r2SCAN meta-GGA run on scandium telluride Sc2Te in Pnma finished: states at Fermi level with spin-orbit coupling = 0.80 per eV per atom
r2SCAN meta-GGA run on Ti-Ir-Au-Al compound Ti2IrAuAl2 in P-6m2 finished: states at Fermi level with spin-orbit coupling = 0.44 per eV per atom
r2SCAN meta-GGA run on Pt-Ag-Au compound PtAg4Au7 in P-1 finished: states at Fermi level with spin-orbit coupling = 0.25 per eV per atom
r2SCAN meta-GGA run on Rb2GaTe3O12 in R-3m finished: states at Fermi level with spin-orbit coupling = 0.33 per eV per atom
r²SCAN+U run on potassium iron tantalum oxide K3FeTa2O9 in P-3m1 finished: states at Fermi level with spin-orbit coupling = 0.33 per eV per atom
r2SCAN meta-GGA run on Ag-Au-In compound Ag4Au3In in Immm finished: states at Fermi level with spin-orbit coupling = 0.25 per eV per atom
r2SCAN meta-GGA run on Pd5InBi in P4/mmm finished: states at Fermi level with spin-orbit coupling = 0.20 per eV per atom
r2SCAN meta-GGA run on Ni-Pt-Cu compound Ni2PtCu in Cmmm finished: states at Fermi level with spin-orbit coupling = 0.88 per eV per atom, cohesive energy with spin-orbit coupling = 4.60 eV/atom
r2SCAN meta-GGA run on Ag2CuTeS4 in I-4 finished: states at Fermi level with spin-orbit coupling = 0.55 per eV per atom
r2SCAN meta-GGA run on NaYbSe2 in R-3m finished: states at Fermi level with spin-orbit coupling = 0.83 per eV per atom
r²SCAN+rVV10 run on TiTaF in Cm finished: states at Fermi level with spin-orbit coupling = 0.76 per eV per atom, cohesive energy with spin-orbit coupling = 6.17 eV/atom
r2SCAN meta-GGA run on protactinium nickel hydride PaNi2H6 in P6/mmm finished: states at Fermi level with spin-orbit coupling = 0.27 per eV per atom
r2SCAN meta-GGA run on Ca2NiPd3Sb4 in P-4m2 finished: states at Fermi level with spin-orbit coupling = 0.46 per eV per atom
r2SCAN meta-GGA run on Ir3B2 in Fdd2 finished: states at Fermi level with spin-orbit coupling = 0.55 per eV per atom, cohesive energy with spin-orbit coupling = 6.50 eV/atom
r2SCAN meta-GGA run on CaIr2GeSi in I4mm finished: states at Fermi level with spin-orbit coupling = 0.25 per eV per atom
r2SCAN meta-GGA run on Ti-Ag-Au-In compound TiAgAuIn in I-4m2 finished: states at Fermi level with spin-orbit coupling = 0.42 per eV per atom
r2SCAN meta-GGA run on TaNi2 in I4/mmm finished: states at Fermi level with spin-orbit coupling = 0.40 per eV per atom, cohesive energy with spin-orbit coupling = 5.87 eV/atom
r2SCAN meta-GGA run on Pu-Sn compound PuSn2 in I4_1/amd finished: states at Fermi level with spin-orbit coupling = 0.95 per eV per atom
r2SCAN meta-GGA run on hafnium copper silicide Hf4CuSi in P4/mcc finished: states at Fermi level with spin-orbit coupling = 1.06 per eV per atom, cohesive energy with spin-orbit coupling = 5.86 eV/atom
r²SCAN+rVV10 run on sodium lead bismuth chloride Na2PbBiCl8 in P2/m finished: states at Fermi level with spin-orbit coupling = 0.25 per eV per atom
r2SCAN meta-GGA run on zirconium zinc antimonide ZrZnSb2 in P4/mmm finished: states at Fermi level with spin-orbit coupling = 0.31 per eV per atom
r2SCAN meta-GGA run on Hf-Ga compound Hf5Ga in Cmmm finished: states at Fermi level with spin-orbit coupling = 1.00 per eV per atom
r2SCAN meta-GGA run on Ca-La-Rh-Pt compound CaLaRhPt in Amm2 finished: states at Fermi level with spin-orbit coupling = 0.19 per eV per atom, cohesive energy with spin-orbit coupling = 4.92 eV/atom
r2SCAN meta-GGA run on Pt-In-Ga compound Pt2InGa in Pmmn finished: states at Fermi level with spin-orbit coupling = 0.28 per eV per atom